RuTi<sub>3</sub> (No. 71) was studied in r2SCAN, where its bulk modulus B equals 156 GPa.

IrNbSi (No. 216) was studied in PET-OMat-S (machine-learned potential), where its bulk modulus B equals 205 GPa.